Calculated properties

F1 K3 O4 Se1 (space group I4/mcm, No. 140), V<sub>O</sub> by r²SCAN with HSE06 band edges (remark: further charges may be stable) => ZPL (e⁻ capture at q = +1) 4.88 eV, reorganization energy for electron capture by the q = +1 defect 1.26 eV, avg. phonon energy (e⁻ capture at q = +1) 56 meV, lower bound on the Huang–Rhys factor S for electron capture in charge state +1 22.5, classical electron capture barrier for charge state +1 2.59 eV, PL band maximum ħω_max for radiative capture of a CBM electron in charge state +1 3.62 eV
zinc-blende gallium arsenide (space group F-43m, No. 216), Sn<sub>As</sub> by DD-RSH-CAM => ZPL (e⁻ capture at q = 0) 0.98 eV, reorganization energy for electron capture by the q = 0 defect 0.23 eV, avg. phonon energy (e⁻ capture at q = 0) 28 meV, lower bound on the Huang–Rhys factor S for electron capture in charge state 0 8.2, classical electron capture barrier for charge state 0 0.63 eV, PL band maximum ħω_max for radiative capture of a CBM electron in charge state 0 0.76 eV
Ca5Si2N6 (space group C2/m), Al on Si's site, site 4i at 0.33 0 0.43 by r²SCAN with HSE06 band edges (remark: further charges may be stable) => ZPL (e⁻ capture at q = 0) 3.17 eV, reorganization energy for electron capture by the q = 0 defect 0.55 eV, avg. phonon energy (e⁻ capture at q = 0) 60 meV, lower bound on the Huang–Rhys factor S for electron capture in charge state 0 9.1, classical electron capture barrier for charge state 0 3.13 eV, PL band maximum ħω_max for radiative capture of a CBM electron in charge state 0 2.62 eV
Ag1 O4 V1 Zn1 (space group I-4, No. 82), H<sub>i</sub> by r²SCAN with HSE06 band edges => zero-phonon line energy E<sub>ZPL</sub> for capture of a hole by the defect with charge 0 2.70 eV, d<sub>FC</sub> (hole capture, initial charge state 0) 0.78 eV, ⟨ħω⟩ (h⁺ capture, initial q = 0) 80 meV, Huang–Rhys factor S (lower bound, hole capture, q = 0) 9.8, classical nonradiative hole-trapping barrier (defect charge 0 before capture) 1.18 eV, peak photon energy emitted if hole capture by the 0 charge state is radiative 1.92 eV
Ba1 Mg2 P2 (space group P-3m1, No. 164), V<sub>Mg</sub> by r²SCAN+rVV10 with HSE06 band edges => ZPL (e⁻ capture at q = -1) 1.03 eV, reorganization energy for electron capture by the q = -1 defect 0.30 eV, avg. phonon energy (e⁻ capture at q = -1) 28 meV, lower bound on the Huang–Rhys factor S for electron capture in charge state -1 10.7, classical electron capture barrier for charge state -1 0.43 eV, PL band maximum ħω_max for radiative capture of a CBM electron in charge state -1 0.72 eV
ZnInGaO<sub>4</sub> (indium gallium zinc oxide) (space group R3m, No. 160), V<sub>O</sub>, site 3a: 0 0 0.36 by r²SCAN with HSE06 band edges (remark: further charges may be stable) => zero-phonon line energy E<sub>ZPL</sub> for capture of a hole by the defect with charge 0 2.50 eV, d<sub>FC</sub> (hole capture, initial charge state 0) 0.95 eV, ⟨ħω⟩ (h⁺ capture, initial q = 0) 35 meV, Huang–Rhys factor S (lower bound, hole capture, q = 0) 26.8, classical nonradiative hole-trapping barrier (defect charge 0 before capture) 0.63 eV, peak photon energy emitted if hole capture by the 0 charge state is radiative 1.55 eV
Cd3 Hg1 Se4 (space group P-43m, No. 215), Se<sub>Hg</sub> by r²SCAN+rVV10 with HSE06 band edges => ZPL (e⁻ capture at q = +1) 0.68 eV, reorganization energy for electron capture by the q = +1 defect 0.54 eV, avg. phonon energy (e⁻ capture at q = +1) 18 meV, classical electron capture barrier for charge state +1 0.01 eV